Calculations on Be-site Tl in ordered BeSn₀.₅Si₀.₅As₂ (space group I4̄) with a hydrogen-like model (on r2SCAN's band mass) (remark: a hydrogen-like estimate) yield a defect's donor level, below the conduction-band bottom of 0.03 eV and a defect's deepest level, from the nearer band edge of 0.03 eV.